With r2SCAN+SOC, we obtain for MAX-phase niobium germanium carbide a formation energy from the elements of -0.63 eV/atom.